DFT results

Calculations on UFe6Ga6 [Immm] with r2SCAN yield a density of 8.84 g/cm³.
With r2SCAN, we obtain for AlSiCN [P3m1] a density of 3.24 g/cm³, an energy above competing phases of 38 meV/atom and a cohesive energy of 6.09 eV/atom.
With r2SCAN, we obtain for RbHf9N10 [P63/mmc] a density of 12.25 g/cm³, an energy above competing phases of 23 meV/atom, a cohesive energy of 7.09 eV/atom and a states at Fermi level of 0.18 per eV per atom.
With r2SCAN, we obtain for TiNb2CoIr2Al6 [Cmmm] a density of 7.964 g/cm³, a mean distance to the nearest neighbour of 2.586 Å, a lattice constant a of 4.100 Å, a lattice constant b of 12.30 Å, a lattice constant c of 6.938 Å and a mean distance from Ti to its 12 nearest neighbours of 2.847 Å.